DFT results

| crystal | space group | functional | remark | result |
|---|---|---|---|---|
| FeNiP | P-62m | DFT-PBEsol | - | conventional cell volume 94.95 Å³; number of formula units Z 3 |
| Bi2AmO4I | P4/mmm | DFT-r2SCAN | - | unit cell volume 152.9 Å³; number of atoms in the cell 8 |
| Ta2WNb3 | Amm2 | DFT-r2SCAN | - | unit cell volume 211.3 Å³; number of formula units Z 2 |
| CsMnN2 | Fd-3m | r2SCAN+rVV10 | - | unit cell volume 517.4 Å³; number of formula units Z 8 |
| La2CuSi3 | Imm2 | DFT-r2SCAN | - | cell volume 256.1 Å³; number of formula units Z 2; volume per atom 21.34 Å³ |
| YSc2Ga2N5 | R3m | LAK | - | unit cell volume (hexagonal axes, Z = 3) 344.5 Å³; volume per atom 11.48 Å³ |
| Ti4C3N | Pm-3m | PET-OMAD-S (machine-learned potential) | - | volume of the conventional unit cell (8 atoms) 77.72 Å³; volume per atom 9.715 Å³ |
| Sr2LuSbO6 | R-3 | DFT-r2SCAN | - | unit cell volume (hexagonal axes) 412.8 Å³; number of formula units Z 3 |
| ScAg2 | I4/mmm | SevenNet-l3i5 (machine-learned potential) | - | volume of the conventional unit cell (Z = 2) 114.8 Å³; volume per atom 19.14 Å³ |
| IrPdHf2 | Fm-3m | PET-MAD-S 1.6 (machine-learned potential) | - | cell volume V (Z = 4) 283.1 Å³ |
| TaS | P-6m2 | r2SCAN+rVV10 | - | volume of the conventional unit cell 30.44 Å³; number of atoms in the cell 2 |
| Sc6CSe5 | C2/m | DFT-r2SCAN | - | cell volume (24 atoms) 461.5 Å³ |
| Ni2Mo3O8 | P63mc | DFT-r2SCAN | doubtful: a label or description may not fit the structure that was computed | conventional cell volume (26 atoms) 290.2 Å³ |
| BaPbSn2O6 | R3 | r2SCAN+rVV10 | - | cell volume (hexagonal axes, 30 atoms) 412.8 Å³; volume per atom 13.76 Å³ |
| NaZnHI2 | Pmmm | DFT-PBEsol | - | conventional cell volume 118.6 Å³; number of formula units Z 1 |
| ScInAl2N4 | Ama2 | DFT-PBEsol | - | cell volume 400.3 Å³; number of formula units Z 4 |